DFT results

Q: What does r2SCAN give for Dy2Ru3Ge5 (Ibam)?
A: The E_hull is 0.0 meV per atom, the total DOS at the Fermi energy is 0.14 per eV per atom, the band value of the electronic specific heat coefficient is 3.4 mJ/(mol K²) and the ρ is 9.44 g cm⁻³.